Computed values

monoclinic CaY$_3$Mn$_4$O$_{12}$ (Pm, no. 6) | r2SCAN+U | magnetization M 0.75 μB per atom
monoclinic Hf$_6$OsMo$_{11}$O$_{48}$ (Cm, no. 8) | r2SCAN+rVV10 (remark: the magnetic order is undecided) | magnetization M 0.03 μB per atom
rhombohedral Tl$_6$IrO$_{12}$ (R-3, no. 148) | r2SCAN (remark: the magnetic order is undecided) | magnetization M 0.16 μB per atom
cubic ZrV$_4$Mo (F-43m, no. 216) | r2SCAN | magnetization M 0.05 μB per atom